{"compound": "Cs2KAt3", "space_group": "P-3m1, trigonal", "method": "r2SCAN", "enthalpy of formation [eV per atom]": -1.78}
{"compound": "ZrSc3Ir6In4", "space_group": "Pm", "method": "MACE-MPA-0 (machine-learned potential)", "enthalpy of formation [eV per atom]": -0.61}